DFT results

| formula | symmetry | theory | result |
|---|---|---|---|
| Ca2Sc4Bi3O2 | I4/mmm | r2SCAN meta-GGA | ε2^inter(3 eV) 10; ε2^inter(5 eV) 8.6 |
| La3Rh2Zn9 | Immm | r2SCAN meta-GGA | ε2^inter(0.5 eV) 111; ε2^inter(0.75 eV) 70; ε2^inter(1 eV) 46; ε2^inter(1.25 eV) 33; ε2^inter(1.5 eV) 25; ε2^inter(2 eV) 15 |
| Ca6Zn5Ge | Cmmm | r2SCAN meta-GGA | ε2^inter(0.5 eV) 86; ε2^inter(0.75 eV) 34; ε2^inter(1 eV) 23; ε2^inter(1.25 eV) 17; ε2^inter(1.5 eV) 12; ε2^inter(2 eV) 9.5 |
| URhAl | P-62m | r2SCAN meta-GGA | ε2^inter(3 eV) 16; ε2^inter(5 eV) 11 |